DFT results

rhombohedral YSc2Al2N5 (R3m, rhombohedral); PET-OMAD-S (machine-learned potential); unit cell volume (hexagonal axes): 318.1 Å³; number of formula units Z: 3